Calculated properties

We ran r²SCAN on BaSrI2Br2 in Pmn21, No. 31 and found that its mean Sr–neighbor distance (9 nearest neighbors) is 3.435 Å.